Q: What does r2SCAN shifted to the HSE06 gap give for Cr$_2$K$_2$O$_8$Sr in R$\bar{3}$m, rhombohedral?
A: The direct absorption edge (α = 1 μm⁻¹) is 4.46 eV, the calculated optical absorption onset relative to E$_g$ is 0.17 eV, the direct absorption edge (α = 10 μm⁻¹) is 4.54 eV, the direct-transition absorption coefficient α(589 nm) is 0.00 per μm and the ideal solar cell efficiency for a 0.5 μm thick absorber with direct absorption only is 0.0 %.

Q: What does r2SCAN with spin–orbit coupling give for ordered W$_{0.5}$Mo$_{0.5}$Se$_2$ in Cmm2, orthorhombic (remark: The undoped crystal's own electrons and holes change the coefficient by 10 μV/K or more up to 10¹⁸ per cm³ at 900 K, and the second set's often at heavier doping and lower temperature too. Those values hang on the gap, and on giving electrons and holes the same relaxation time. r2SCAN usually makes a gap too narrow. HSE06 gives these bands a gap of 1.43 eV)?
A: The intrinsic Seebeck coefficient at 600 K with DOS scattering is 280 uV/K and the intrinsic Seebeck coefficient at 900 K with DOS scattering is 241 uV/K.

Q: What does r²SCAN give for Ni$_2$PdZn$_3$ in P4/mmm, tetragonal?
A: The calculated energy gap is 0.0 eV.

Q: What does PET-OMAD-S (machine-learned potential) give for ordered K$_{0.5}$Na$_{0.5}$InBr$_2$ in P2/m, monoclinic?
A: The atomic volume is 33 Å³ per atom.

Task: estimate the r²SCAN result for CaGe$_2$PdZn in I$\bar{4}$m2, tetragonal.
Answer: ρλ product along the least favorable axis 16.9 ×10⁻¹⁶ Ω m²

Q: What does GGA-PBEsol give for CoRe$_2$Sn$_3$ in Cmmm, orthorhombic (using the Mn$_2$CoSn$_3$ cell parameters) (remark: without LO-TO splitting)?
A: The highest Γ-point phonon frequency is 288 cm^-1.

Task: estimate the r2SCAN with HSE06 band edges result for As$_2$PtSi$_3$ in P1, triclinic.
Answer: p-type pinning level above the valence band edge -0.27 eV and E$_C$ − E$_F$ at the n-type dopability limit -0.11 eV

Q: What does HSE06 with spin–orbit coupling give for the Al$_x$Ga$_{1-x}$As (x = 0.125)/In$_{0.1875}$Ga$_{0.8125}$As$_{0.25}$P$_{0.75}$ heterojunction, (110) orientation, at the in-plane lattice constant of GaAs?
A: The conduction band lineup (In$_{0.1875}$Ga$_{0.8125}$As$_{0.25}$P$_{0.75}$ measured from Al$_{0.125}$Ga$_{0.875}$As) is 0.0699 eV, the valence band lineup (Al$_{0.125}$Ga$_{0.875}$As measured from In$_{0.1875}$Ga$_{0.8125}$As$_{0.25}$P$_{0.75}$) is 0.222 eV, the calculated energy gap of Al$_{0.125}$Ga$_{0.875}$As is 1.44 eV and the calculated energy gap of In$_{0.1875}$Ga$_{0.8125}$As$_{0.25}$P$_{0.75}$ is 1.73 eV.

Task: estimate the r2SCAN+U and HSE06 result for CaNi$_3$O$_{14}$P$_4$ in P2$_1$/c, monoclinic.
Answer: wavenumber of the most intense infrared band 999 cm^-1, band strength A of the most intense IR absorption 1950 km/mol, total integrated IR intensity 14800 km/mol and maximum polar-mode LO frequency ω$_{LO}$ 1240 cm^-1

Task: estimate the GGA-PBEsol result for Co$_3$NiTi$_4$ in Amm2, orthorhombic.
Answer: atomic volume 13 Å³ per atom

Task: estimate the r2SCAN shifted to the HSE06 gap result for Li$_4$Se$_8$TmY$_3$ in R$\bar{3}$m, rhombohedral (remark: 4f levels left out).
Answer: calculated optical absorption onset relative to E$_g$ 1.15 eV, direct absorption edge (α = 10 μm⁻¹) 3.60 eV, direct-transition absorption coefficient α(589 nm) 0.00 per μm and ideal solar cell efficiency for a 0.5 μm thick absorber with direct absorption only 0.9 %

Q: What does r2SCAN+D3(BJ)-ATM give for BBaCu$_2$P in I4mm, tetragonal?
A: The density of electronic states g(E) within roughly 0.2 eV on either side of the Fermi level is 0.423 states/eV per atom.

Q: What does r²SCAN give for a neutral O vacancy defect (Vac$_\text{O}$) in BaBi$_2$Mo$_4$O$_{16}$ in C2/c, monoclinic (Wyckoff position 8f (0.12, 0.42, 0.33), in the O-rich limit)?
A: The total moment difference (final − initial) is 0.0 μ_B.

Task: estimate the HSE12 result for the neutral S self-interstitial (S$_\text{i}$) in Hf$_3$PtS$_4$Te$_4$ in P2/m, monoclinic (24-atom simulation cell).
Answer: density of electronic states g(E) within roughly 0.4 eV on either side of the Fermi level 0.158 states/eV per atom

Task: estimate the GAM result for AgGaTiZn in P4mm, tetragonal.
Answer: atomic volume 16 Å³ per atom

Q: What does HSE give for CaCo(AsO4)(OH) in P212121?
A: The calculated min. direct gap is 4.03 eV.